Computed values

With hybrid DFT (HSE06), we obtain for KNaMoS4 (P21/m) a calculated minimum direct energy gap of 2.12 eV and a calculated band gap with SOC of 2.08 eV.